Computed values

| compound | symmetry | theory | result |
|---|---|---|---|
| Ca2PdCuP2 | P-6m2 | SCAN | unit cell volume (Z = 1) 114.3 Å³; volume per atom 19.05 Å³ |
| Sc₅YN₆ | C2/m | r2SCAN | unit cell volume (24 atoms) 286.8 Å³ |
| NaAgF₂ | P2₁/m | PET-MAD-S 1.6 (machine-learned potential) | unit cell volume 106.5 Å³; number of formula units Z 2 |
| ordered Ba₀.₅Sr₁.₅CaMoO₆ | P4̄m2 | r2SCAN | unit cell volume (20 atoms) 285.9 Å³ |
| Rh | Fm3̄m | CHGNet 0.3.0 (machine-learned potential) | unit cell volume 56.93 Å³; number of atoms in the cell 4 |
| In3Al5N8 | P3m1 | PET-OMAD-S+D3(BJ) (machine-learned potential) | unit cell volume (16 atoms) 192.8 Å³ |
| K₂SnCl₆ | Fm3̄m | MACE-MPA-0+D3(BJ) (machine-learned potential) | unit cell volume (Z = 4) 983.0 Å³; volume per atom 27.31 Å³ |
| AuCuSn₂ | Pmma | PBE | unit cell volume 176.3 Å³; number of formula units Z 2 |
| MgGeO2 | I4mm | HSE06+D3(BJ) | unit cell volume 113.3 Å³; number of formula units Z 2; volume per atom 14.16 Å³ |
| A15 Nb₃Al | - | PBE | unit cell volume 140.2 Å³; number of formula units Z 2; volume per atom 17.53 Å³ |
| Na₂SnSe₃ | P2₁/c | PBEsol | unit cell volume 657.4 Å³; number of atoms in the cell 24 |
| Li₇Mn₂Sn₄O₁₄ | C2 | r2SCAN+U | unit cell volume (Z = 2) 561.1 Å³ |